Computed values

## RhAsS4 [C2/m], hole-type charge carriers
HSE06 with spin–orbit coupling results
Seebeck coefficient (1e+18 cm⁻³ doping, 300 K): 608 μV K⁻¹
Seebeck coefficient (1e+19 cm⁻³ doping, 300 K): 410 μV K⁻¹
Seebeck coefficient (1e+20 cm⁻³ doping, 300 K): 218 μV K⁻¹
Seebeck coefficient (1e+21 cm⁻³ doping, 300 K): 71 μV K⁻¹

## RbKCoBr4 [P21/m]
r2SCAN+U+rVV10 results
maximum integrated spin magnetization within an atomic sphere: 2.59 μ_B

## C12H16Cs2N12O16Zn [C2/m]
r2SCAN+rVV10 results
O 2p orbital occupancy per atom: 4.8
centroid of the occupied O 2p PDOS (E_VBM = 0): -2.82 eV
N 2p orbital occupancy per atom: 4.0
centroid of the occupied N 2p PDOS (E_VBM = 0): -4.87 eV
H 1s orbital occupancy per atom: 0.4
centroid of the occupied H 1s PDOS (E_VBM = 0): -7.21 eV

## LaBiO3 [P21/m]
r2SCAN results
volume per atom: 17.1 A^3/atom

## Li6AmO6 [R-3m]
r2SCAN results
magnetic moment per atom: 0.00 μB per atom

## C15H21NO3 [P21]
r2SCAN results
non-SOC r2SCAN band gap: 3.41 eV

## CuCdVO4 [Cmcm]
r2SCAN shifted to the HSE06 gap results
long-wavelength index of refraction: 2.32
ion-clamped dielectric constant: 5.39
refractive index at 589 nm: 2.55
zero-frequency electronic birefringence Δn(0): 0.409
birefringence Δn at 589 nm: 0.669
photon energy hν at the 1 per micron onset of direct absorption: 2.43 eV

## Ca4Ga2Sn5 [P2/m]
r2SCAN results
average Bader volume of Ca: 14.6 Å³
average Bader volume of Ga: 26.2 Å³
average Bader volume of Sn: 34.3 Å³

## MgHfCu2 [P4/mmm]
r2SCAN results
ħω_p: 5.34 eV
Fermi-surface rms average of vF: 6.23 ×10⁵ m/s
ρλ: 11.4 ×10⁻¹⁶ Ω m²
lowest Drude plasma frequency: 5.32 eV
maximum plasma frequency: 5.38 eV
best-axis ρλ: 11.3 ×10⁻¹⁶ Ω m²

## Tl2TcI2Cl4 [C2/m]
r2SCAN+rVV10 results
conduction-band effective mass 11° off the bc-plane normal: 1.1 mₑ
electron effective mass in a direction tilted 11 degrees from the c axis: 2.6 mₑ
b-axis electron effective mass: 2.6 mₑ

## Ti5Ga3O [P63/mcm], gap: HSE06, wavelength: 248, period: 100, width: 30, height: 150
PBEsol, with independent particles results
index of refraction of the film at 248 nm: 2.15
film k at 248 nm: 1.87

## BaSrZrSnO6 [F-43m], hole-type charge carriers
r2SCAN with spin–orbit coupling results
maximum S²σ/τ at 300 K: 34 ×10¹⁰ W/(m K² s)
maximum S²σ/τ at 600 K: 62 ×10¹⁰ W/(m K² s)
maximum S²σ/τ at 900 K: 74 ×10¹⁰ W/(m K² s)